{"formula": "In2PAs", "sg": "No. 115", "xc": "r2SCAN", "unit cell volume [Å³]": 108.3, "number of atoms in the cell": 4, "volume per atom [Å³]": 27.08}